formula	system	functional	interlayer binding energy of the bilayer [J m⁻²]
GaTeSiAs	2D sheet, two layers, parallel, Te over Si	rev-vdW-DF2	0.292